Simulation summary

Compound; Symmetry; Functional; Result
monoclinic CuK2P3S9; P21/c; r2SCAN+rVV10; "electron density of states mass 2.7 m_e; effective density of conduction states at 300 K 1.1e+20 per cm³; distance to the next conduction band 0.00 eV; hole mass 7.1 m_e; hole density of states mass 6.5 m_e; effective density of valence states at 300 K 4.2e+20 per cm³"
monoclinic C8H12CaN2O8; P21/c; r2SCAN+rVV10; "electron density of states mass 6.2 m_e; effective density of conduction states at 300 K 3.9e+20 per cm³; distance to the next conduction band 0.00 eV; hole mass 3.4 m_e; hole density of states mass 4.7 m_e; effective density of valence states at 300 K 2.5e+20 per cm³"
rhombohedral BrGeLaMg; R-3m; r2SCAN+rVV10; "electron density of states mass 1.4 m_e; effective density of conduction states at 300 K 4.3e+19 per cm³; distance to the next conduction band 0.24 eV; hole mass 2.3 m_e; hole density of states mass 3.8 m_e; effective density of valence states at 300 K 1.8e+20 per cm³"
monoclinic Al4Lu2O15Sr6; C2; DFT (r2SCAN); "electron density of states mass 0.43 m_e; effective density of conduction states at 300 K 7.1e+18 per cm³; distance to the next conduction band 1.31 eV; hole mass 9.3 m_e; hole density of states mass 11 m_e; effective density of valence states at 300 K 9.5e+20 per cm³"
Rb2LiSbF6; Fm-3m; DFT (r2SCAN); "electron density of states mass 7.6 m_e; effective density of conduction states at 300 K 5.2e+20 per cm³; distance to the next conduction band 0.00 eV; hole mass 3.0 m_e; hole density of states mass 8.9 m_e; effective density of valence states at 300 K 6.7e+20 per cm³"
orthorhombic AlF6HgTl; Imma; DFT (r2SCAN); "electron density of states mass 3.0 m_e; effective density of conduction states at 300 K 1.3e+20 per cm³; distance to the next conduction band 1.58 eV; hole mass 4.6 m_e; hole density of states mass 6.8 m_e; effective density of valence states at 300 K 4.5e+20 per cm³"
TlSi3BO8; P-1; DFT (r2SCAN); "electron density of states mass 5.3 m_e; effective density of conduction states at 300 K 3.1e+20 per cm³; distance to the next conduction band 0.81 eV; hole mass 5.8 m_e; hole density of states mass 6.8 m_e; effective density of valence states at 300 K 4.5e+20 per cm³"
Rb3LaPm2Te6; C2/m; r2SCAN+rVV10; "electron density of states mass 1.3 m_e; effective density of conduction states at 300 K 3.9e+19 per cm³; distance to the next conduction band 0.19 eV; hole mass 0.62 m_e; hole density of states mass 1.2 m_e; effective density of valence states at 300 K 3.3e+19 per cm³"
triclinic AlO8W3; P-1; r2SCAN+U; "electron density of states mass 3.6 m_e; effective density of conduction states at 300 K 1.7e+20 per cm³; distance to the next conduction band of its spin 0.20 eV; hole mass 7.3 m_e; hole density of states mass 9.5 m_e; effective density of valence states at 300 K 7.4e+20 per cm³"
hexagonal PRbSn; P63mc; r2SCAN+rVV10; "electron density of states mass 0.19 m_e; effective density of conduction states at 300 K 2.1e+18 per cm³; distance to the next conduction band 0.50 eV; hole mass 0.44 m_e; hole density of states mass 1.1 m_e; effective density of valence states at 300 K 2.9e+19 per cm³"
orthorhombic CaO4SnZn; Imma; DFT (r2SCAN); "electron density of states mass 0.34 m_e; effective density of conduction states at 300 K 5e+18 per cm³; distance to the next conduction band 2.78 eV; hole mass 2.2 m_e; hole density of states mass 6.4 m_e; effective density of valence states at 300 K 4.1e+20 per cm³"
Rb2HoBiSe4; P2/m; r2SCAN+rVV10; "electron density of states mass 0.48 m_e; effective density of conduction states at 300 K 8.3e+18 per cm³; distance to the next conduction band 0.64 eV; hole mass 0.89 m_e; hole density of states mass 1.8 m_e; effective density of valence states at 300 K 6.3e+19 per cm³"
tetragonal GdRbSe4; P4/nbm; r2SCAN+rVV10; "electron density of states mass 2.3 m_e; effective density of conduction states at 300 K 8.6e+19 per cm³; distance to the next conduction band of its spin 0.24 eV; hole mass 0.52 m_e; hole density of states mass 1.2 m_e; effective density of valence states at 300 K 3.2e+19 per cm³"
monoclinic Br8Na2SrU; P2/m; r2SCAN+U; "electron density of states mass 7.5 m_e; effective density of conduction states at 300 K 5.2e+20 per cm³; distance to the next conduction band of its spin 0.00 eV; distance to the conduction bottom of the other spin 1.01 eV; hole mass 7.8 m_e; hole density of states mass 4.2 m_e"
orthorhombic PoSe2Y2; Immm; r2SCAN+rVV10; "electron density of states mass 1.0 m_e; effective density of conduction states at 300 K 2.7e+19 per cm³; distance to the next conduction band 0.37 eV; hole mass 0.39 m_e; hole density of states mass 0.54 m_e; effective density of valence states at 300 K 1e+19 per cm³"
tetragonal CuS4SnTl2; I-4; r2SCAN+rVV10; "electron density of states mass 6.8 m_e; effective density of conduction states at 300 K 4.4e+20 per cm³; distance to the next conduction band of its spin 1.71 eV; hole mass 1.4 m_e; hole density of states mass 3.3 m_e; effective density of valence states at 300 K 1.5e+20 per cm³"